Simulation summary

Calculations on NdRuSi2 (P21/m, no. 11) with DFT-r2SCAN yield an elastic constant C44 of 72.0 GPa, an elastic constant C55 of 65.7 GPa, an elastic constant C66 of 81.2 GPa, an elastic constant C15 of -13.9 GPa, an elastic constant C25 of 22.1 GPa and an elastic constant C35 of -19.1 GPa.
With DFT-r2SCAN, we obtain for TmCu4Ag (F-43m) a λ at the reflectance dip of 740 nm and a R at the reflectance dip of 49 %.
With DFT-r2SCAN, we obtain for ZrTi2B6 (P6/mmm, no. 191) a real relative permittivity (n² − k²) at 633 nm of 0.45 and an imaginary dielectric function ε2(633 nm) of 23.
With DFT-r2SCAN, we obtain for Ba5Ga5Sn (P-6m2, no. 187) (+3.6% biaxial strain in the (0001) plane) an average volume per atom of 32.3 Å³ per atom.
Calculations on Rb3CoH6 (Fm-3m, no. 225) (-1.2% biaxial strain in the (111) plane) with DFT-PBEsol yield a conduction-band effective mass of 0.69 m_e.
Calculations on Fe6Ga2N (P4/mmm) with DFT-r2SCAN yield a d ln M/d ln V of 0.87 and a hydrostatic bulk modulus of 161 GPa.
Calculations on Fr4USe5 (I4, no. 79) with r2SCAN+rVV10 yield a mean Bader basin volume V_Bader of Fr of 44.7 Å3, a mean Bader basin volume V_Bader of U of 21.5 Å3 and a mean Bader basin volume V_Bader of Se of 42.3 Å3.
Calculations on a tellurium-for-arsenic substitution (TeAs) in Cd2SiAs4 (Pnma, no. 62) (site 4c at 0.1 0.25 0.96, in the growth that favours it most) with r2SCAN with HSE06 band edges (remark: further charges may be stable) yield a defect formation energy at the valence band maximum (q = +1) of 0.72 eV and a defect formation energy at the valence band maximum (q = 0) of 1.48 eV.
With DFT-r2SCAN, we obtain for Ru4RhPt4 (I4/mmm) a DOS at the Fermi level of 0.92 per eV per atom.
With DFT-HSE06, we obtain for RbRh5S8 (C2/m, no. 12) a calculated electronic band gap of 1.43 eV.
Calculations on Ca2CoH5 (I4mm, no. 107) with DFT-HSE06 yield a calculated electronic band gap of 1.24 eV.
With DFT-r2SCAN, we obtain for Y2RhCuGa4 (Amm2, no. 38) a Drude plasma energy ħΩ_p of 3.78 eV, a vF,rms of 5.06 ×10⁵ m/s, a bulk resistivity × electron mean free path of 18.5 ×10⁻¹⁶ Ω m², a minimum plasma frequency of 2.97 eV, a largest principal value of ωp of 4.72 eV and a ρλ along the most favorable axis of 12.2 ×10⁻¹⁶ Ω m².